Calculated properties

monoclinic Y4HfTi2SnO14 (No. 12)
functional: GGA-PBEsol
cell volume: 533.7 Å³
number of formula units Z: 2

monoclinic magnesium hafnium nickel phosphide MgHfNi2P2 (No. 11)
functional: r²SCAN
cell volume V (Z = 2): 163.2 Å³

Sc4RuPd3 (P4/mmm)
functional: r²SCAN
unit cell volume: 139.5 Å³
number of formula units Z: 1

Ti5S4 (I4/m)
functional: r2SCAN+rVV10
volume of the unit cell: 292.8 Å³
number of formula units Z: 2

monoclinic B2O3 (No. 5)
functional: r2SCAN+rVV10
volume of the conventional unit cell (50 atoms): 594.5 Å³

cubic calcium magnesium telluride CaMg3Te4 (No. 221)
functional: r²SCAN
unit cell volume (Z = 1): 224.4 Å³
volume per atom: 28.05 Å³

chalcopyrite MgSiN2 (No. 122)
functional: PBE+D4
unit cell volume (16 atoms): 170.8 Å³

monoclinic hafnium titanium molybdenum nitride HfTi4MoN6 (No. 12)
functional: r²SCAN
volume of the unit cell (24 atoms): 239.7 Å³